Computed values

Q: What does r2SCAN meta-GGA give for a (107)-oriented CoPt₂Al₂ surface (I4/mmm)?
A: The specific surface energy is 1.83 J/m2.

Task: estimate the PET-OMat-S (machine-learned potential) result for HgMn₃Se₃Te (P3m1) (remark: not the ground state).
Answer: volume per atom 28.5 A^3/atom

Task: estimate the DFT (PBEsol) result for a substitutional germanium impurity at the tin site in TaSn₂ (P3₂12) (1/18 substitution).
Answer: substitution energy -0.23 eV

Q: What does r2SCAN meta-GGA give for BaNiAl₄ (Pmma)?
A: The barium 5d density of states at the Fermi energy per eV per barium atom is 0.36, the nickel 3d density of states at the Fermi energy per eV per nickel atom is 0.25 and the aluminum 3p density of states at the Fermi energy per eV per aluminum atom is 0.21.